Computed values

1. CaAs2O6 (P-31m, No. 162): r2SCAN net magnetic moment 0.00 μB/formula unit
2. BaCaVO4 (I4mm): r2SCAN+rVV10 (remark: another spin order may be lower) net magnetic moment 0.98 μB/formula unit
3. RuCo2Mo (Pmm2, No. 25): r2SCAN net magnetic moment 0.00 μB/formula unit
4. Ca2Ga7Ge (P-4m2): r2SCAN net magnetic moment 0.00 μB/formula unit
5. L12 triiron aluminide: HSE06 net magnetic moment 8.32 μB/formula unit
6. FeMn2NaO4 (I-42m, No. 121): r2SCAN net magnetic moment 5.00 μB/formula unit
7. Ga2Mn2Sm (I4/mmm, No. 139): PBEsol (remark: not the ground state) net magnetic moment 10.64 μB/formula unit
8. NiKO (Fmmm, No. 69): r2SCAN (remark: the magnetic order is undecided) net magnetic moment 1.00 μB/formula unit
9. Ni2Cu3Rh3 (Amm2, No. 38): LDA (remark: doubtful) net magnetic moment 0.00 μB/formula unit
10. Ca2Sb (P4/nmm): r2SCAN+rVV10 net magnetic moment 1.0 μB/formula unit
11. Al2CuCo (P4/mmm, No. 123): PBEsol (remark: doubtful) net magnetic moment 0.32 μB/formula unit
12. Bi4RuMo (P2_12_12, No. 18): r2SCAN+rVV10 net magnetic moment 0.00 μB/formula unit
13. sodium aluminum sulfate (R-3, No. 148): r2SCAN net magnetic moment 0.00 μB/formula unit
14. Ca3SbH9B2 (P2_1, No. 4): r2SCAN net magnetic moment 0.00 μB/formula unit
15. copper(II) sulfide (P-6m2, No. 187): PBEsol net magnetic moment 0.00 μB/formula unit
16. Ga2CuRu4Mn (P4/mmm, No. 123): LDA (remark: another spin order may be lower) net magnetic moment 2.20 μB/formula unit